Calculated properties

CuHgMn2O6 [C2/m]
functional: r2SCAN+U
lowest optical vibration at Γ: 71 cm⁻¹

Bi2CoMnO6 [C2/c]
functional: r2SCAN+U
lowest optical vibration at Γ: 64 cm⁻¹